LDA gives Sn2AsTe in R-3m a unit cell volume (hexagonal axes, Z = 3) of 314.9 Å³. r2SCAN gives the tantalum niobium carbide Ta4Nb2C5 in C2/m, monoclinic a unit cell volume of 264.9 Å³ and a number of atoms in the cell of 22. r2SCAN predicts that the zirconium oxide Zr2O3 in P-4m2, tetragonal has a conventional cell volume of 56.30 Å³ and a number of formula units Z of 1. PET-OMAD-S (machine-learned potential) predicts that SSbSc2 in Pmmn, orthorhombic has a unit cell volume of 168.6 Å³, a number of atoms in the cell of 8 and a volume per atom of 21.07 Å³.